formula, space group, case, functional, result
ordered Mg0.5Zn0.5Sc, #99, "(110) surface plane, 6.6 Å thin film", HSE, density of states within about 0.2 eV of the Fermi level 0.661 states/eV per atom
rubidium nickel tungsten sulfide Rb2NiWS4, #70, -, r2SCAN+rVV10, quadrupole coupling size (S) 5.05 MHz; highest NQR line (S) 2.64 MHz
lanthanum tungsten boride LaW2B6, #71, -, r²SCAN, states at Fermi level with spin-orbit coupling 0.28 per eV per atom; cohesive energy with spin-orbit coupling 6.71 eV/atom
zinc scandium niobium nitride ZnScNb2N5, #10, -, r²SCAN, density 5.31 g/cm³; energy above competing phases 53 meV/atom; cohesive energy 5.85 eV/atom
Li4InBr5, P3m1, -, HSE, computed least direct gap 2.41 eV; computed band gap with spin-orbit coupling 2.08 eV
BaCo2Sn8 intermetallic, #66, -, r²SCAN, field gradient Vzz (Ba) 5.10 ×10²¹ V/m²; field gradient's asymmetry (Ba) 0.20; quadrupole coupling size (Ba) 29.1 MHz; highest NQR line (Ba) 14.7 MHz; field gradient Vzz (Co) 1.83 ×10²¹ V/m²; field gradient's asymmetry (Co) 0.69
Rb2SiS4, C2/m, -, r2SCAN+rVV10 shifted to the HSE06 gap, onset of direct absorption at 1 per μm 4.04 eV; computed onset above band gap 0.44 eV; onset of direct absorption at 10 per μm 4.22 eV; direct absorption at 589 nm 0.00 per μm; efficiency of an ideal solar cell 0.5 μm thick by direct absorption 0.1 %
scandium tungsten carbide Sc5W2C7, #65, -, r²SCAN, states at the Fermi level 0.20 per eV per atom
Y8C3OS4, #166, -, r²SCAN, mean Bader charge (Y) 1.83 e; mean Bader charge (C) -2.33 e; mean Bader charge (O) -1.55 e; mean Bader charge (S) -1.53 e
cesium thallium copper fluoride CsTlCuF6, #74, -, HSE, sizes of the largest moments within atomic spheres (Cu) 0.83 μB
barium tin arsenide Ba2SnAs2, #14, -, r2SCAN+rVV10, elastic constant (C46) -7.1 GPa
La8NiAg2 intermetallic, #12, -, r²SCAN, resistivity times mean free path along worst axis 34.7 ×10⁻¹⁶ Ω m²